Task: estimate the HSE06 hybrid DFT result for Al4MgCaO8 (space group P2_1/m).
Answer: cell volume V (Z = 2) 250.6 Å³

Q: What does r2SCAN meta-GGA give for RhSrH3 (space group Pm-3m)?
A: The volume of the unit cell is 53.10 Å³ and the number of atoms in the cell is 5.

Q: What does HISS give for Hg2Mg2SSe3 (space group P3m1)?
A: The conventional cell volume is 212.9 Å³, the number of formula units Z is 1 and the volume per atom is 26.61 Å³.

Task: estimate the r2SCAN meta-GGA result for Zr12Ni13Si11 (space group Pm).
Answer: unit cell volume 533.2 Å³ and number of formula units Z 1

Task: estimate the r2SCAN+D3(BJ) result for SnGaKS4 (space group I-4).
Answer: volume of the conventional unit cell (Z = 2) 385.4 Å³

Q: What does r2SCAN meta-GGA give for Ir3MgCa2Ge4 (space group P-4m2)?
A: The unit cell volume is 186.3 Å³ and the number of atoms in the cell is 10.

Q: What does DFT (PBE) give for TaY3O7 (space group Cmmm)?
A: The unit cell volume (Z = 2) is 301.5 Å³.

Q: What does PET-OMAD-S (machine-learned potential) give for Hf3BN2 (space group Immm)?
A: The cell volume is 145.6 Å³ and the number of formula units Z is 2.

Q: What does DFT (PBEsol) give for Fe2NbZr3 (space group P4/mmm)?
A: The volume of the conventional unit cell is 100.5 Å³ and the number of formula units Z is 1.

Q: What does r2SCAN meta-GGA give for Ir6RuHf (space group P4/mmm)?
A: The unit cell volume is 117.9 Å³, the number of formula units Z is 1 and the volume per atom is 14.73 Å³.

Task: estimate the DFT (PBEsol) result for β-CuRbC2.
Answer: conventional cell volume 97.58 Å³, number of atoms in the cell 4 and volume per atom 24.39 Å³

Task: estimate the r2SCAN meta-GGA result for MnK2I5 (space group I4mm).
Answer: unit cell volume (16 atoms) 698.0 Å³

Task: estimate the MS-B86bl result for tetragonal HfSrO3.
Answer: unit cell volume (20 atoms) 277.4 Å³

Q: What does HSE06 hybrid DFT give for CdCu2SiS4 (space group Pc)?
A: The unit cell volume (Z = 2) is 313.0 Å³.

Q: What does r2SCAN meta-GGA give for VCrRbCl6 (space group P312)?
A: The volume of the conventional unit cell (9 atoms) is 253.7 Å³.

Q: What does DFT-LDA give for AlLiTe2 (space group R-3m)?
A: The unit cell volume (hexagonal axes) is 275.5 Å³ and the number of atoms in the cell is 12.

Q: What does SevenNet-l3i5+D3(BJ) (machine-learned potential) give for SrB2SnS6 (space group P-1)?
A: The conventional cell volume is 221.9 Å³ and the number of atoms in the cell is 10.

Q: What does HSE06 hybrid DFT give for Sc2PbSb (space group Cmcm)?
A: The unit cell volume is 403.3 Å³ and the number of atoms in the cell is 16.

Q: What does HSE06 hybrid DFT give for PbLa2CaO6 (space group R-3)?
A: The cell volume V (hexagonal axes, Z = 3) is 464.4 Å³ and the volume per atom is 15.48 Å³.

Task: estimate the PET-OMat-S (machine-learned potential) result for InRuSc (space group I4mm).
Answer: unit cell volume 111.0 Å³ and number of formula units Z 2

Q: What does r2SCAN meta-GGA give for Cu (space group Fm-3m)?
A: The volume of the conventional unit cell (4 atoms) is 45.83 Å³.

Task: estimate the DFT-LDA result for LaCoSi (space group P4/nmm).
Answer: volume of the conventional unit cell (6 atoms) 110.9 Å³

Q: What does HSE06 hybrid DFT give for LaZnPO (space group P4/nmm)?
A: The volume of the conventional unit cell (Z = 2) is 145.6 Å³.

Q: What does GFN1-xTB (tight binding) give for Sn7Ge2Si7 (space group P3m1)?
A: The conventional cell volume is 430.1 Å³ and the number of formula units Z is 1.